First-principles data

tetragonal potassium lithium zinc selenide (KLiZnSe₂) [No. 119] / DFT-PBEsol / electron band mass: 0.19 m_0
β-CrPO4 [Cmcm] / LDA+U (remark: with a gain too small to trust) / spin-spiral twist rate from the generalised Bloch theorem: 264 ° per nm
PdGeO4 [C2/m], electrons / HSE06 + spin-orbit coupling / Seebeck coefficient (1e+18 cm⁻³ doping, 900 K): -740 μV/K / Seebeck coefficient (1e+19 cm⁻³ doping, 900 K): -542 μV/K / Seebeck coefficient (1e+20 cm⁻³ doping, 900 K): -346 μV/K / Seebeck coefficient (1e+21 cm⁻³ doping, 900 K): -172 μV/K
tetragonal Pt₄CuZn intermetallic [No. 123] / DFT-r2SCAN / ΔH_f: -0.3 eV per atom
chalcopyrite cadmium silicon diarsenide [No. 122] / revPBE0 / computed lowest direct bandgap: 2.127 eV; vs experimental value: band gap = 1.55 eV (chalcopyrite, at Γ)
rhombohedral ordered Ba₀.₈Sr₀.₂Te [No. 166], 600 K / r2SCAN+rVV10 / a-axis lattice thermal conductivity of a single 100 nm grain: 2.3 W/(m·K) / κ_L ∥ b (within one 100 nm grain): 2.3 W/(m·K) / phonon thermal conductivity in the c direction inside one 100 nm grain: 2.2 W/(m·K)
monoclinic Li₂CuO₂ (dilithium cuprate) [No. 12] / r2SCAN0 (remark: doubtful) / computed largest E_g near the Fermi energy: 4.468 eV
non-crystalline hafnium yttrium aluminum oxide (Hf₀.₆Y₀.₂₇Al₀.₁₃O₁.₈) / r2SCAN+rVV10 (remark: a learned potential made the glass) / volumetric mass density: 7.584 g/cm3 / elastic modulus: 139.613 GPa / average cation coordination number: 6.067 / bond length averaged over all bonds: 2.129 Å / ΔE_f: -3.718 eV per atom
monoclinic La₄Ti₅Si₄O₂₂ [No. 12] / r2SCAN+U / electron effective mass m_e* along the b direction: 0.68 m_0 / electron effective mass m_e* at 4° from a: 41 m_0
tetragonal FePt₁₂Cu₃ intermetallic [No. 123] / DFT-r2SCAN / slope of ln(magnetic moment) vs. ln(volume): 0.74 / B: 246 GPa
tetragonal TiRhPtIn intermetallic [No. 119] / DFT-r2SCAN / first-neighbor distance r(Rh–In): 2.78 Å / first-neighbor distance r(Ti–Pt): 2.78 Å / first-neighbor distance r(Ti–Rh): 2.78 Å
trigonal AuAsTeO₆ [No. 163] / DFT-r2SCAN / volume-normalised absorption cross-section of a small spherical particle in water over 400–700 nm: 5.6 μm²/μm³ / volume-normalised absorption cross-section of a small spherical particle in water over 700–1350 nm: 3.9 μm²/μm³
hexagonal lithium nickel silicide (Li₂NiSi₃) [No. 194] / DFT-r2SCAN / mean interband ε″ (800–2500 nm): 27
non-crystalline LiNbO₃ / r2SCAN+rVV10 (remark: a learned potential made the glass) / Cahill–Pohl κ_min at 300 K: 0.93 W/(m·K) / high-temperature minimum thermal conductivity (Cahill model): 1.0 W/(m·K) / P-wave velocity V_P: 4.79 km s⁻¹ / shear wave speed: 2.66 km s⁻¹
triclinic yttrium niobium sulfide (Y₂NbS₅) [No. 1] / r2SCAN+rVV10 / largest atomic magnetic moment: 1.17 μ_B / magnitude of the spin polarisation P at the Fermi energy: 0.00 % / E(lowest non-FM order) − E(FM): -8 meV per magnetic atom
monoclinic thallium strontium protactinium bromide (Tl₂SrPaBr₈) [No. 10] / r2SCAN+rVV10 / first-neighbor distance r(Pa–Br): 2.75 Å / first-neighbor distance r(Sr–Br): 2.97 Å / first-neighbor distance r(Tl–Br): 3.10 Å
α-Al₄SiC₄, point defect Cᵢ / DFT-HSE06 (remark: further charges may be stable) / E(0/+) - E_VBM: 1.02 eV / E_CBM - E(0/+): 0.92 eV / E(2-/0) - E_VBM: 1.20 eV / E_CBM - E(2-/0): 0.74 eV
tetragonal calcium wolframate / DFT-r2SCAN / hole effective mass in the ab plane: 2.3 m_0 / hole effective mass along c: 19 m_0
monoclinic copper titanium oxide (CuTi₂O₅) [No. 15], (510) slab, 3 O (out of Ti₂O₄) termination above 2 Cu, O, Ti₂O₂ (out of Ti₂O₄) and Ti₂O₄, from the bulk band edges / DFT-r2SCAN / CBM depth below vacuum: 5.6 eV
YMg11Al [C2/m] / DFT-r2SCAN / interband imaginary permittivity ε″ at 0.5 eV: 88 / interband imaginary permittivity ε″ at 0.75 eV: 78 / interband imaginary permittivity ε″ at 1 eV: 62 / interband imaginary permittivity ε″ at 1.25 eV: 58 / interband imaginary permittivity ε″ at 1.5 eV: 46 / interband imaginary permittivity ε″ at 2 eV: 22
non-crystalline Te-In-Sb-Se (17 at.% In, 12 at.% Sb and 8 at.% Se, balance Te) / r2SCAN+rVV10 (remark: a learned potential made the glass; this method failed its lab check; its conductivities tend to be low) / Allen–Feldman κ at 600 K: 0.146 W/(m·K)
rhombohedral Sc₄Pd₂AuZn intermetallic [No. 166] / DFT-r2SCAN / volume per atom: 18 Å³/atom
monoclinic NaYMgWO₆ [No. 4] / DFT-r2SCAN / single-crystal elastic constant C44: 81.5 GPa / single-crystal elastic constant C55: 80.0 GPa / single-crystal elastic constant C66: 79.3 GPa / single-crystal elastic constant C15: 3.7 GPa / single-crystal elastic constant C25: -1.2 GPa / single-crystal elastic constant C35: 7.4 GPa
monoclinic lithium titanium niobium nitride (Li₂Ti₃NbN₆) [No. 12] / DFT-r2SCAN / total magnetic moment per atom: 0.0 Bohr magnetons per atom
rhombohedral Mg₂CoZn₃ intermetallic [No. 166] / DFT-HSE06 / computed band gap: 0.0 eV
trigonal lanthanum copper zinc phosphide (LaCuZnP₂) [No. 156] / DFT-HSE06 / computed E_g^dir: 1.34 eV / computed fundamental gap including spin–orbit effects: 0.48 eV
monoclinic NiSbTe [No. 14] / DFT-r2SCAN / Sb quadrupolar coupling constant C_Q (absolute value): 329 MHz / Sb NQR frequency ν_NQR (highest line): 97.8 MHz / main component V_zz of the EFG tensor at Te: -11.8 ×10²¹ V/m² / η_Q(Te): 0.82
triclinic C₁₁H₁₇ClO₂ [No. 2] / r2SCAN+rVV10 / ΔH_f: -0.2 eV per atom
monoclinic cerium bromide (Ce₂Br₅) [No. 11] / DFT-HSE06 / maximum magnitude of the atomic-sphere moment μ(Ce): 1.18 μ_B
tetragonal Sr₂CaAl intermetallic [No. 99] / DFT-HSE06 (remark: without LO-TO splitting) / ω_max(Γ): 190 cm-1
non-crystalline zirconium silicon tantalum oxide (Zr₀.₄₃Si₀.₃₁Ta₀.₂₆O₂.₁₃) / r2SCAN with HSE06's shift (remark: a learned potential made the glass) / computed Tauc bandgap E_g: 5.049 eV / refractive index at a wavelength of 633 nm: 1.952
BeAu contact on AlN(0001) / DFT-r2SCAN / interface energy per unit area: 0.86 J/m^2